crystal & space group & case & theory & remark & result \\
\hline
TaCo$_2$In & Fm$\bar{3}$m, No. 225 & with the lattice vectors of TaRu$_2$In & PBEsol & without LO-TO splitting & highest Γ-point phonon frequency 173 cm⁻¹ \\
CuZrTiS4 & Imma & - & r²SCAN & - & bulk modulus K 91 GPa \\
YScAg$_2$ & Fm$\bar{3}$m, No. 225 & - & r²SCAN & - & reflectance dip wavelength 440 nm; dip reflectivity R$_{dip}$ 24 % \\
RuCoPbO$_6$ & P312, No. 149 & - & HSE06 & doubtful: it includes the strain energy of another functional's geometry & ΔH$_f$ -0.9 eV/atom \\
CoSeS & Pmn2$_1$, No. 31 & FM spin arrangement & optPBE-vdW & - & average DOS within approximately ±0.4 eV of the Fermi level 0.730 states/eV per atom; electron spin polarization in an energy window around E$_F$ 2.05 %; maximum atom-resolved spin moment 0.280 μ_B \\
MgAcGeBr & R$\bar{3}$m, No. 166 & 0.5 GPa & HSE06+D3(BJ) & - & calculated band gap 1.3 eV \\
Ba5Mn3O12Cl & P63/m & - & r2SCAN+U & - & effective mass of conduction electrons within the a–b plane 18 m₀; electron effective mass along c 5.8 m₀ \\
ordered BaHf$_{0.5}$Zr$_{0.5}$Se$_3$ & Fm$\bar{3}$m, No. 225 & - & r2SCAN+rVV10 & - & ΔE$_{hull}$ 90 meV/atom; cohesive energy 5.20 eV/atom; theoretical density 5.95 g/cm^3; formation energy with SOC -1.861 eV/atom \\